DFT results

HSE06 gives Ag6CaGe2 (space group No. 123) (biaxially strained by +2% in the (001) plane, cell otherwise fixed) a calculated bandgap of 0.00 eV.
HSE06 gives SnZrSi2Se6 (space group No. 149) a calculated bandgap of 1.46 eV.
HISS+SOC predicts that PtSnO4 (110) (space group No. 109) (film thickness 4.6 Å) has a calculated bandgap of 2.90 eV.
HSE06 gives HfNI (space group No. 166) a calculated bandgap of 1.75 eV.
DD-PBE0 gives Cu2CdSiSe4 (space group Pmn21) (-1% uniaxial strain along [100]) a calculated bandgap of 1.33 eV.
HSE06 predicts that CeLi2KI6 (space group No. 146) has a calculated bandgap of 4.16 eV.
r²SCAN predicts that In2NiMg2 (space group No. 72) has a calculated bandgap of 0.00 eV.
r²SCAN predicts that HfY4N5 (space group No. 79) has a calculated bandgap of 0.00 eV.
M06-SX gives LiScTe2 (space group Pnnm) a calculated bandgap of 1.40 eV.
r²SCAN+rVV10 gives Sn2SbCl7 (space group No. 15) a calculated bandgap of 3.28 eV.
r²SCAN gives Ga2AuLiSe4 (space group No. 82) a calculated bandgap of 1.19 eV.
HSE06 predicts that ScGdNaKS4 (space group No. 10) has a calculated bandgap of 2.77 eV.
HSE06 gives a substitutionally disordered alloy of Gd0.625Ca0.375TiO3 (space group No. 62) a calculated bandgap of 0.87 eV.
HSE06 predicts that Mg3Sr4F14 (space group No. 189) has a calculated bandgap of 9.26 eV.
HSE06 gives Cd2TlF5 (space group No. 63) a calculated bandgap of 4.32 eV.
HLE17 predicts that HgCdZnSe3 (space group Imm2) has a calculated bandgap of 1.00 eV.